Calculated properties

With PET-OMat-S (machine-learned potential), we obtain for MnCo2Pd3Ni9 (Cm) a bulk elastic modulus of 184 GPa. Calculations on BaO8P2Sr2 (R3m, no. 160) with DFT-r2SCAN yield a magnetic moment per atom of 0.00 Bohr magnetons per atom. Calculations on Ca2CuNPd (P4/mmm, no. 123) with DFT-r2SCAN yield a shortest Cu–N bond length of 1.85 Å, a shortest Ca–N bond length of 2.46 Å and a shortest Ca–Pd bond length of 3.07 Å. Calculations on CuPd8Y3 (R3m, no. 160) with DFT-r2SCAN yield an Im ε_inter at ħω = 3 eV of 12 and an Im ε_inter at ħω = 5 eV of 7.1. With r2SCAN+rVV10 shifted to the HSE06 gap, we obtain for C16H22N2O20P4Zn3 (P-1, no. 2) a static index of refraction (electronic only) of 1.68, a clamped-ion dielectric permittivity ε(∞) of 2.81, a real refractive index (589 nm) of 1.70, a long-wavelength Δn of 0.199, a 589 nm birefringence of 0.220 and a V-number of 38. Calculations on In4LaZn (P21/m, no. 11) with DFT-r2SCAN yield a C11 of 77.3 GPa, a C12 of 52.5 GPa, a C13 of 40.8 GPa, a C22 of 85.1 GPa, a C23 of 36.2 GPa and a C33 of 88.0 GPa. Calculations on C4Mo2VW (Pmm2, no. 25) with DFT-PBEsol yield a frequency of the lowest Γ-point optical mode (negative values denote imaginary frequencies) of 185.1 cm^-1, an e-ph coupling constant of 0.451 and an electron mean free path (EMFP) at room temperature of 6.336 nm. Calculations on F6MnNi (R-3, no. 148) with r2SCAN+U yield a main component Vzz of the EFG tensor at Ni of -0.31 ×10²¹ V/m², an asymmetry parameter of the electric field gradient at Ni of 0.00, a magnitude of CQ(Ni) of 1.23 MHz, a highest nuclear quadrupole resonance frequency of nickel of 0.613 MHz, a main component Vzz of the EFG tensor at Mn of -0.36 ×10²¹ V/m² and an asymmetry parameter of the electric field gradient at Mn of 0.00.